Calculated properties

Sr3Al2As4 (space group C2/c) was studied in r²SCAN+rVV10, where its average self-force constant of Sr equals 70 N/m, its average self-force constant of Al equals 135 N/m and its average self-force constant of As equals 117 N/m.

FeV(PO4)2F2 (space group P-1) was studied in r²SCAN+U, where its average self-force constant of Fe equals 255 N/m, its average self-force constant of V equals 511 N/m, its average self-force constant of P equals 928 N/m, its average self-force constant of O equals 348 N/m and its average self-force constant of F equals 135 N/m.